DFT results

When LiNbB3 (R-3m, no. 166) is calculated with r2SCAN, the magnetization M is 0.00 Bohr magnetons per atom.
When K2Cu2TiS4 (P42/nnm, no. 134) is calculated with PBE, the magnetization M is 0.00 Bohr magnetons per atom.
When CsAuSe2 (C2/c, no. 15) is calculated with r²SCAN+rVV10, the magnetization M is 0.00 Bohr magnetons per atom.
When TlRhSnBr6 (P1, no. 1) is calculated with vdW-DF-cx, the magnetization M is 0.00 Bohr magnetons per atom.
We ran r2SCAN on KGaMo2O8 (P-3m1, no. 164) and found that its magnetization M is 0.00 Bohr magnetons per atom.
We ran r2SCAN on TiNbN2 (R-3m) and found that its magnetization M is 0.00 Bohr magnetons per atom.
When CsFeSiO4 (Pna21, no. 33) is calculated with r2SCAN, the magnetization M is 0.00 Bohr magnetons per atom.
When As2Se2S (P1, no. 1) is calculated with HSE06+D3, the magnetization M is 0.00 Bohr magnetons per atom.